Calculated properties

r²SCAN predicts that HfSnO<sub>4</sub> (#109) (at 600 K) has a lattice thermal conductivity of 9.2 W/(m K), an isotopically pure lattice thermal conductivity of 9.3 W/(m K), a lattice thermal conductivity in 100 nm grains of 6.4 W/(m K), a lattice thermal diffusivity of 3.0 mm²/s, an isochoric heat capacity of 3.10 MJ/(m³ K) and a heat capacity weighted anharmonic linewidth percent of frequency of 2.8.
r²SCAN gives BeSiAsP (#9) (at 300 K) a lattice thermal conductivity of 76 W/(m K), an isotopically pure lattice thermal conductivity of 77 W/(m K), a lattice thermal conductivity in 100 nm grains of 19 W/(m K), a lattice thermal diffusivity of 42 mm²/s, an isochoric heat capacity of 1.83 MJ/(m³ K) and a heat capacity weighted anharmonic linewidth percent of frequency of 0.26.
r²SCAN+U predicts that CoSnTeO6 (P-31c) (at 300 K) has a lattice thermal conductivity of 8.2 W/(m K), an isotopically pure lattice thermal conductivity of 8.3 W/(m K), a lattice thermal conductivity in 100 nm grains of 5.4 W/(m K), a lattice thermal diffusivity of 3.2 mm²/s, an isochoric heat capacity of 2.61 MJ/(m³ K) and a heat capacity weighted anharmonic linewidth percent of frequency of 1.2.
r²SCAN+U gives TiTa3O6 (R-3) (at 300 K) a lattice thermal conductivity of 11 W/(m K), an isotopically pure lattice thermal conductivity of 11 W/(m K), a lattice thermal conductivity in 100 nm grains of 5.0 W/(m K), a lattice thermal diffusivity of 4.5 mm²/s, an isochoric heat capacity of 2.46 MJ/(m³ K) and a heat capacity weighted anharmonic linewidth percent of frequency of 1.0.
r²SCAN predicts that In<sub>2</sub>Ga<sub>3</sub>P<sub>3</sub>S<sub>3</sub> (#25) (at 600 K) has a lattice thermal conductivity (a) of 4.9 W/(m K), a lattice thermal conductivity (b) of 1.6 W/(m K) and a lattice thermal conductivity (c) of 2.5 W/(m K).
r²SCAN+U predicts that ZnNiFe<sub>4</sub>O<sub>8</sub> (#160) (at 600 K) has a lattice thermal conductivity of 3.0 W/(m K), an isotopically pure lattice thermal conductivity of 3.0 W/(m K), a lattice thermal conductivity in 100 nm grains of 2.5 W/(m K), a lattice thermal diffusivity of 0.84 mm²/s, an isochoric heat capacity of 3.59 MJ/(m³ K) and a heat capacity weighted anharmonic linewidth percent of frequency of 6.2.
r²SCAN predicts that Na4BeAlSi4O12Cl (I-4) (at 300 K) has a lattice thermal conductivity (a) of 3.4 W/(m K), a lattice thermal conductivity (b) of 3.4 W/(m K) and a lattice thermal conductivity (c) of 3.0 W/(m K).
r²SCAN predicts that MgHgSi<sub>2</sub>P<sub>4</sub> (#82) (at 300 K) has a lattice thermal conductivity (a) of 7.2 W/(m K), a lattice thermal conductivity (b) of 7.2 W/(m K) and a lattice thermal conductivity (c) of 7.1 W/(m K).
r²SCAN predicts that Sr<sub>2</sub>CuGaO<sub>3</sub>S (#129) (at 300 K) has a lattice thermal conductivity (a) of 3.4 W/(m K), a lattice thermal conductivity (b) of 3.4 W/(m K) and a lattice thermal conductivity (c) of 1.5 W/(m K).
r²SCAN predicts that Cu3VTeS3 (R3m) (at 300 K) has a lattice thermal conductivity (a) of 7.7 W/(m K), a lattice thermal conductivity (b) of 7.7 W/(m K) and a lattice thermal conductivity (c) of 8.2 W/(m K).
r²SCAN+U gives MgNi<sub>2</sub>AsO<sub>6</sub> (#1) (at 600 K) a lattice thermal conductivity of 6.9 W/(m K), an isotopically pure lattice thermal conductivity of 6.9 W/(m K), a lattice thermal conductivity in 100 nm grains of 5.1 W/(m K), a lattice thermal diffusivity of 1.7 mm²/s, an isochoric heat capacity of 3.95 MJ/(m³ K) and a heat capacity weighted anharmonic linewidth percent of frequency of 2.7.
r²SCAN gives Mg2OSe (Pmmn) (at 300 K) a lattice thermal conductivity of 7.7 W/(m K), an isotopically pure lattice thermal conductivity of 8.0 W/(m K), a lattice thermal conductivity in 100 nm grains of 5.6 W/(m K), a lattice thermal diffusivity of 3.3 mm²/s, an isochoric heat capacity of 2.32 MJ/(m³ K) and a heat capacity weighted anharmonic linewidth percent of frequency of 2.0.
r²SCAN gives O3-type NaCrS<sub>2</sub> (at 300 K) a lattice thermal conductivity of 9.5 W/(m K), an isotopically pure lattice thermal conductivity of 9.6 W/(m K), a lattice thermal conductivity in 100 nm grains of 7.5 W/(m K), a lattice thermal diffusivity of 4.6 mm²/s, an isochoric heat capacity of 2.09 MJ/(m³ K) and a heat capacity weighted anharmonic linewidth percent of frequency of 1.0.
r²SCAN gives KGaPH (#156) (at 600 K) a lattice thermal conductivity of 2.2 W/(m K), an isotopically pure lattice thermal conductivity of 2.2 W/(m K), a lattice thermal conductivity in 100 nm grains of 1.9 W/(m K), a lattice thermal diffusivity of 1.2 mm²/s, an isochoric heat capacity of 1.85 MJ/(m³ K) and a heat capacity weighted anharmonic linewidth percent of frequency of 5.8.
r²SCAN+U gives Cu<sub>2</sub>NiMn<sub>3</sub>O<sub>8</sub> (#166) (at 600 K) a lattice thermal conductivity (a) of 2.6 W/(m K), a lattice thermal conductivity (b) of 2.6 W/(m K) and a lattice thermal conductivity (c) of 3.1 W/(m K).
r²SCAN+rVV10 gives BaCaZnSb<sub>2</sub> (#36) (at 300 K) a lattice thermal conductivity (a) of 2.5 W/(m K), a lattice thermal conductivity (b) of 1.8 W/(m K) and a lattice thermal conductivity (c) of 1.5 W/(m K).
r²SCAN predicts that Ba4Cu2O7 (P21/c) (at 300 K) has a lattice thermal conductivity (a) of 4.0 W/(m K), a lattice thermal conductivity (b) of 3.7 W/(m K) and a lattice thermal conductivity (c) of 3.8 W/(m K).
r²SCAN gives YInTeO6 (P-31c) (at 600 K) a lattice thermal conductivity of 4.5 W/(m K), an isotopically pure lattice thermal conductivity of 4.5 W/(m K), a lattice thermal conductivity in 100 nm grains of 3.2 W/(m K), a lattice thermal diffusivity of 1.5 mm²/s, an isochoric heat capacity of 2.90 MJ/(m³ K) and a heat capacity weighted anharmonic linewidth percent of frequency of 2.5.
r²SCAN+rVV10 gives ordered SrSe<sub>0.75</sub>S<sub>0.25</sub> (#166) (at 600 K) a lattice thermal conductivity of 4.1 W/(m K), an isotopically pure lattice thermal conductivity of 4.1 W/(m K), a lattice thermal conductivity in 100 nm grains of 3.2 W/(m K), a lattice thermal diffusivity of 2.9 mm²/s, an isochoric heat capacity of 1.39 MJ/(m³ K) and a heat capacity weighted anharmonic linewidth percent of frequency of 2.2.